Computed values

SbNbSe4 (space group Cmmm) | PET-MAD-S 1.6 (machine-learned potential) | cell volume (12 atoms): 322.0 Å³
MgTiH4 (space group R-3m) | r2SCAN | unit cell volume (hexagonal axes, Z = 3): 138.1 Å³
SrCuH4 (space group I4/mcm) | r2SCAN | conventional cell volume: 289.8 Å³ | number of formula units Z: 4
CuInO2 (space group C2) | MACE-MPA-0 (machine-learned potential) (remark: doubtful: it relaxed to a cell whose proportions differ from the given one's by over 8%) | unit cell volume (Z = 4): 235.6 Å³